## Fd-3m TiW(111) [bcc (111)] on P4/nmm LaCuOSe(100)
r2SCAN+rVV10 results
remark: this method failed a lab check: work of separation
work of separation: 2.41 J/m²

## BaSnO3 (100) [Pm-3m] on CdS (10-10) [P63mc]
r2SCAN+rVV10 results
work of separation: 0.873 J/m²
shortest distance across: 2.25 Å
interface dipole: -1.35 eV

## NiSi (001) [Pnma] on YZn (100) [Pm-3m]
r2SCAN+rVV10 results
work of separation: 3.88 J/m²
shortest distance across: 2.73 Å
contact potential: 1.41 eV

## Bi2OS2 (001) [P4/nmm] on SrHCl (001) [P4/nmm]
r2SCAN+rVV10 results
work of separation: 0.467 J/m²
shortest distance across: 3.12 Å
interface dipole: -0.303 eV

## GdInO3 (11-20) [P63cm] on LaYO3 (110) [Pnma]
r2SCAN+rVV10 results
work of separation: 1.27 J/m²
shortest distance across: 2.17 Å
interface dipole: 1.68 eV

## P-6m2 LiPd(10-10) on I-42m Cu2ZnSiTe4(001)
r2SCAN+rVV10 results
remark: this method failed a lab check: work of separation
work of separation: 1.60 J/m²

## FeSe2 (101) [Pnnm] on AlP (110) [F-43m]
r2SCAN+rVV10 results
work of separation: 0.87 J/m²
shortest distance across: 2.39 Å
interface dipole: -0.24 eV

## TaAs2 (20-1) [C2/m] on NiSi2 (111) [Fm-3m]
r2SCAN+rVV10 results
work of separation: 1.59 J/m²
shortest distance across: 2.37 Å
contact potential: 0.77 eV

## InN (11-20) [P63mc] on BaTiO3 (010) [Amm2]
r2SCAN+rVV10 results
work of separation: 1.28 J/m²
shortest distance across: 2.09 Å
interface dipole: 0.599 eV

## P4/mbm Hf3Si2(100) on F-43m ZnS(110)
r2SCAN+rVV10 results
remark: this method failed a lab check: work of separation
work of separation: 2.29 J/m²

## I41/amd Sn(101) on P4/mmm TiAl(101), fit 3
r2SCAN+rVV10 results
work of separation: 2.19 J/m²
shortest distance across: 2.74 Å
contact potential: 0.0461 eV

## CuAlS2 (110) [I-42d] on Y3TaO7 (100) [C2221]
r2SCAN+rVV10 results
work of separation: 1.03 J/m²
shortest distance across: 1.74 Å
interface dipole: 1.95 eV

## I4/mcm Co2B(110) on R3m Sb2TeSe2(0001)
r2SCAN+rVV10 results
remark: this method failed a lab check: work of separation
work of separation: 1.88 J/m²

## Sc4C3 (110) [I-43d] on LaAlO3 (110) [Pm-3m]
r2SCAN+rVV10 results
work of separation: 2.03 J/m²
shortest distance across: 2.07 Å
interface dipole: -0.696 eV

## CuPN2 (110) [I-42d] on AlInAs2 (112) [P-4m2] [zincblende (110)]
r2SCAN+rVV10 results
work of separation: 1.10 J/m²
shortest distance across: 1.93 Å
interface dipole: 0.246 eV

## MgAl2O4 (110) [Fd-3m] on InSb (110) [F-43m]
r2SCAN+rVV10 results
work of separation: 0.532 J/m²
shortest distance across: 2.17 Å
interface dipole: -0.0363 eV

## Cu2SnTe3 (010) [Imm2] on HfO2 (110) [Fm-3m], coincidence cell 2
r2SCAN+rVV10 results
remark: this method failed a lab check: work of separation
work of separation: 0.438 J/m²

## YOF (01-12) [R-3m] on Ca3SiO (110) [Pnma], coincidence cell 2
r2SCAN+rVV10 results
work of separation: 0.823 J/m²
shortest distance across: 2.19 Å
interface dipole: -0.203 eV

## GaSb (111)A [F-43m] on Ag2BaSnSe4 (010) [I222]
r2SCAN+rVV10 results
work of separation: 0.76 J/m²
shortest distance across: 2.40 Å
interface dipole: -0.50 eV

## Ga2AsP (112) [P-4m2] [zincblende (110)] on Sr2PdO3 (001) [Immm]
r2SCAN+rVV10 results
work of separation: 0.595 J/m²
shortest distance across: 1.88 Å
interface dipole: 1.91 eV

## InGaSb2 (100) [P-4m2] [zincblende (110)] on WSe2 (0001) [P63/mmc]
r2SCAN+rVV10 results
work of separation: 0.24 J/m²
shortest distance across: 3.43 Å
interface dipole: -0.01 eV

## AgScO2 (01-12) [R-3m] on CaTe (100) [Fm-3m]
r2SCAN+rVV10 results
work of separation: 0.734 J/m²
shortest distance across: 2.23 Å
interface dipole: -0.0792 eV

## Au (111)/HfO2 (110) (polar orthorhombic hafnia type)
r2SCAN+rVV10 results
remark: this method failed a lab check: a work of adhesion's change between two substrates
work of separation: 1.04 J/m²
work of adhesion (at most twice the metal's surface energy): 1.04 J/m²
contact angle: 98 degrees

## InAs (110) [F-43m] on MoTe2 (0001) [P63/mmc]
r2SCAN+rVV10 results
work of separation: 0.269 J/m²
shortest distance across: 3.51 Å
interface dipole: 0.134 eV